Computed values

compound, space group, case, functional, remark, result
hexagonal Cu2Hf, "P6/mmm, hexagonal", ε_biax = +2.25% in the (0001) plane, HSEsol, -, lowest zone-center optical phonon frequency (negative if imaginary) 111.1 cm⁻¹
LiSr3PtO6, R-3c, -, r2SCAN meta-GGA, -, magnetic moment 0.09 μB/atom
cubic C10Cs, "Im-3, cubic", -, r2SCAN meta-GGA, -, elastic stiffness C11 54.5 GPa; elastic stiffness C12 18.2 GPa; elastic stiffness C44 14.2 GPa
trigonal Ge2O6Ru, "P-31m, trigonal", -, r2SCAN meta-GGA, -, ρ 6.52 g/cm3; E_hull (compound itself excluded from the hull) 112 meV per atom; E_coh per atom 4.95 eV atom⁻¹
hexagonal BPTa2, "P63/mmc, hexagonal", -, r2SCAN meta-GGA, -, PDOS(EF) of tantalum 5d orbitals per eV per atom of Ta 0.35; PDOS(EF) of boron 2p orbitals per eV per atom of B 0.052; PDOS(EF) of phosphorus 3p orbitals per eV per atom of P 0.051
trigonal I3K2Na, "P-3m1, trigonal", -, DFT (PBEsol), -, "lowest zone-center optical phonon frequency (negative if imaginary) 42.30 cm⁻¹; mean high-frequency relative permittivity 3.119; n_avg (long-wavelength limit, mean over directions) 1.766; double refraction (ne − no) -0.001"
cubic CuGaNiZr, "F-43m, cubic", -, r2SCAN meta-GGA, -, ⟨q_Bader⟩(Zr) 1.51 e; ⟨q_Bader⟩(Ni) -0.82 e; ⟨q_Bader⟩(Cu) -0.52 e; ⟨q_Bader⟩(Ga) -0.17 e
orthorhombic KSiTe2, "Fmm2, orthorhombic", -, r2SCAN meta-GGA, -, K0 11 GPa
orthorhombic Br2LiO4Sb3, "Amm2, orthorhombic", -, r2SCAN meta-GGA, -, energy above the convex hull 20 meV per atom; E_coh per atom 3.71 eV atom⁻¹; ρ 5.61 g/cm3; E_form (SOC) -1.370 eV atom⁻¹
tetragonal CrFe2Ta4Ti, "P4/mmm, tetragonal", -, MACE-MPA-0 (machine-learned potential), -, polycrystalline shear modulus in the Voigt-Reuss-Hill approximation 83.03 GPa; Young's modulus (Voigt–Reuss–Hill average) 221.9 GPa; C11 357.6 GPa; C12 142.3 GPa; C13 170.7 GPa; C33 352.5 GPa
triclinic C12H14Br2N2PdS, "P-1, triclinic", -, r2SCAN+rVV10, -, mean atomic volume 10.8 Å³/atom
CuAu-ordered Ga2SbAs, P-4m2, Ga vacancy, r2SCAN+rVV10 with HSE06 band edges, further charges may be stable, "PL FWHM (300 K, hole capture, initial charge -2) 0.21 eV"
ZnAl2O4(100) on a NdSe2(100) substrate, -, -, r2SCAN+rVV10, -, shortest interatomic distance across the interface 2.25 Å
tetragonal MoRu2V5, "I4/mmm, tetragonal", -, r2SCAN meta-GGA, -, PDOS(EF) of vanadium 3d orbitals per eV per atom of V 0.67; PDOS(EF) of molybdenum 4d orbitals per eV per atom of Mo 0.56; PDOS(EF) of ruthenium 4d orbitals per eV per atom of Ru 0.40
tetragonal BaC2Si4ThW4, "P4/mmm, tetragonal", -, DFT (PBEsol), -, magnetic moment 0.00 μB/atom
trigonal O6PaSiV, "P312, trigonal", -, r2SCAN meta-GGA, -, calculated band gap Eg 0.73 eV
tetragonal As2Mn4Zr, "P42/mnm, tetragonal", -, r2SCAN meta-GGA, -, g(EF) 0.72 per eV per atom
SrCa3Ag8, R3m, -, r2SCAN meta-GGA, -, imaginary part of the interband dielectric function at 0.5 eV 160; imaginary part of the interband dielectric function at 0.75 eV 49; imaginary part of the interband dielectric function at 1 eV 17; imaginary part of the interband dielectric function at 1.25 eV 8.5; imaginary part of the interband dielectric function at 1.5 eV 6.2; imaginary part of the interband dielectric function at 2 eV 3.8
VMoCoPt, Pmmm, -, r2SCAN with spin–orbit coupling, -, mL(Co) with spins along the a direction 0.038 Bohr magnetons
hexagonal Ir2Ti3Zn3, "P-62m, hexagonal", "Zn_i^0 defect, 24-atom supercell", HSEsol, -, electronic DOS in a window of about ±0.4 eV centered on the Fermi energy 0.420 states/eV per atom
Mg2SeS, R-3m, "neutral Mg vacancy, Mg-rich", r2SCAN meta-GGA, -, formation enthalpy 4.86 eV
monoclinic Cl6NaTiV, "C2/c, monoclinic", -, r2SCAN+U, -, energy above the convex hull 0.0 meV per atom; ρ 2.61 g/cm3
monoclinic AsInSe3, "C2/m, monoclinic", "Ni_As defect, at the allowed chemical potentials that minimize its formation energy", r2SCAN+rVV10 with HSE06 band edges, further charges may be stable, formation energy at the VBM for charge state +3 1.27 eV; formation energy at the VBM for charge state +2 1.37 eV; formation energy at the VBM for charge state +1 1.31 eV; formation energy at the VBM for charge state 0 1.38 eV; formation energy at the VBM for charge state -1 1.60 eV; formation energy at the VBM for charge state -2 2.92 eV
hexagonal tungsten tetraboride, "P63/mmc, hexagonal", -, r2SCAN meta-GGA, -, density of states at the Fermi level with spin-orbit coupling 0.09 per eV per atom; atomisation energy per atom including spin-orbit effects 6.70 eV atom⁻¹